Calculated properties

r2SCAN+rVV10 predicts that Cs3CeAc3Te8 in No. 166 has a convex hull distance ΔE_hull of 73 meV/atom, an E_coh of 4.21 eV/atom, a mass density of 5.24 g cm⁻³ and a formation energy E_f calculated with spin–orbit coupling (SOC) of -1.660 eV/atom.